Calculated properties

Crystal & Space group & System & Method & net magnetic moment μ [μB per atom] \\
\hline
PbGa2Al3TaO11 & P63mc & - & DFT (r2SCAN) & 0.0 \\
Fe3Ir8 & - & (100) film, about 8 Å thick ({510} on the underlying cubic axes), with Co for the outermost Ir & DFT (r2SCAN) & 1.1 \\
Sc2Te & Pnma & - & r2SCAN+rVV10 & 0.0 \\
Sr9In4N & I4/m & - & DFT (r2SCAN) & 0.0 \\